First-principles data

1. Mn1 O12 P4 (C2/c, no. 15): r²SCAN+U principal EFG component V_zz at the Mn site -3.97 ×10²¹ V/m², η_Q(Mn) 0.96, absolute value of eQV_zz/h at the manganese nucleus 31.7 MHz, Mn NQR frequency ν_NQR (highest line) 8.43 MHz
2. Ag1 F6 V1 (R-3m, no. 166): r2SCAN principal EFG component V_zz at the Ag site 2.87 ×10²¹ V/m², η_Q(Ag) 0.00, principal EFG component V_zz at the V site -0.40 ×10²¹ V/m², η_Q(V) 0.00, absolute value of eQV_zz/h at the vanadium nucleus 0.504 MHz, V NQR frequency ν_NQR (highest line) 0.108 MHz
3. Ag2 O2 Sr1 (I41/amd, no. 141): r2SCAN principal EFG component V_zz at the Ag site -20.5 ×10²¹ V/m², η_Q(Ag) 0.47, principal EFG component V_zz at the Sr site -11.6 ×10²¹ V/m², η_Q(Sr) 0.00, absolute value of eQV_zz/h at the strontium nucleus 85.7 MHz, Sr NQR frequency ν_NQR (highest line) 14.3 MHz
4. La3 Sc1 Te6 Y2 (C2/m, no. 12): r²SCAN+rVV10 principal EFG component V_zz at the Y site 0.32 ×10²¹ V/m², η_Q(Y) 0.84, principal EFG component V_zz at the Sc site -0.37 ×10²¹ V/m², η_Q(Sc) 0.11, absolute value of eQV_zz/h at the scandium nucleus 1.97 MHz, Sc NQR frequency ν_NQR (highest line) 0.422 MHz
5. Li2TiF6 (P42/mnm): r2SCAN principal EFG component V_zz at the Li site 0.043 ×10²¹ V/m², η_Q(Li) 0.85, absolute value of eQV_zz/h at the lithium nucleus 0.041 MHz, Li NQR frequency ν_NQR (highest line) 0.023 MHz, principal EFG component V_zz at the Ti site -1.54 ×10²¹ V/m², η_Q(Ti) 0.64
6. C1 Cl18 Cs2 Lu7 (R-3, no. 148): r²SCAN+rVV10 principal EFG component V_zz at the Cs site -0.64 ×10²¹ V/m², η_Q(Cs) 0.00, absolute value of eQV_zz/h at the cesium nucleus 0.053 MHz, Cs NQR frequency ν_NQR (highest line) 0.011 MHz, principal EFG component V_zz at the C site -0.05 ×10²¹ V/m², η_Q(C) 0.00
7. Th2PON (P3m1): r2SCAN principal EFG component V_zz at the N site -1.34 ×10²¹ V/m², η_Q(N) 0.00, absolute value of eQV_zz/h at the nitrogen nucleus 0.661 MHz, N NQR frequency ν_NQR (highest line) 0.495 MHz
8. F11 Pt2 Rb1 (Ibam, no. 72): r2SCAN principal EFG component V_zz at the Rb site -2.71 ×10²¹ V/m², η_Q(Rb) 0.70, absolute value of eQV_zz/h at the rubidium nucleus 8.76 MHz, Rb NQR frequency ν_NQR (highest line) 4.72 MHz
9. Au8 Mg1 Pd2 (Immm, no. 71): r2SCAN principal EFG component V_zz at the Mg site -0.72 ×10²¹ V/m², η_Q(Mg) 0.39, absolute value of eQV_zz/h at the magnesium nucleus 3.45 MHz, Mg NQR frequency ν_NQR (highest line) 1.01 MHz, principal EFG component V_zz at the Pd site -1.03 ×10²¹ V/m²
10. Bi1 C2 S1 Y4 (P-6m2, no. 187): r2SCAN principal EFG component V_zz at the S site 1.64 ×10²¹ V/m², η_Q(S) 0.00, absolute value of eQV_zz/h at the sulfur nucleus 2.75 MHz, S NQR frequency ν_NQR (highest line) 1.37 MHz
11. Ag2 Ge1 Te3 (Imm2, no. 44): r²SCAN+rVV10 principal EFG component V_zz at the Ag site 1.77 ×10²¹ V/m², η_Q(Ag) 0.51, principal EFG component V_zz at the Ge site 6.07 ×10²¹ V/m², η_Q(Ge) 0.97, absolute value of eQV_zz/h at the germanium nucleus 28.8 MHz, Ge NQR frequency ν_NQR (highest line) 4.40 MHz
12. CmI3 (R-3, no. 148): r²SCAN+rVV10 principal EFG component V_zz at the I site -14.2 ×10²¹ V/m², η_Q(I) 0.04, absolute value of eQV_zz/h at the iodine nucleus 237 MHz, I NQR frequency ν_NQR (highest line) 71.1 MHz
13. Bi1 Rb2 Sn1 (Pbcm, no. 57): r²SCAN+rVV10 principal EFG component V_zz at the Sn site 11.9 ×10²¹ V/m², η_Q(Sn) 0.70, principal EFG component V_zz at the Bi site -70.3 ×10²¹ V/m², η_Q(Bi) 0.36, absolute value of eQV_zz/h at the bismuth nucleus 717 MHz, Bi NQR frequency ν_NQR (highest line) 118 MHz
14. CaAgF6 (C2/m): r2SCAN principal EFG component V_zz at the Ag site 13.4 ×10²¹ V/m², η_Q(Ag) 0.30, principal EFG component V_zz at the Ca site 2.34 ×10²¹ V/m², η_Q(Ca) 0.42, absolute value of eQV_zz/h at the calcium nucleus 2.31 MHz, Ca NQR frequency ν_NQR (highest line) 0.486 MHz
15. Sr2Pd4InSb3 (P-4m2): r2SCAN principal EFG component V_zz at the Sr site 1.50 ×10²¹ V/m², η_Q(Sr) 0.92, absolute value of eQV_zz/h at the strontium nucleus 11.0 MHz, Sr NQR frequency ν_NQR (highest line) 1.71 MHz, principal EFG component V_zz at the In site -7.65 ×10²¹ V/m², η_Q(In) 0.00
16. F5 Na2 Sc1 (Cmcm, no. 63): r2SCAN principal EFG component V_zz at the Na site 0.57 ×10²¹ V/m², η_Q(Na) 0.37, absolute value of eQV_zz/h at the sodium nucleus 1.43 MHz, Na NQR frequency ν_NQR (highest line) 0.733 MHz, principal EFG component V_zz at the Sc site 3.81 ×10²¹ V/m², η_Q(Sc) 0.64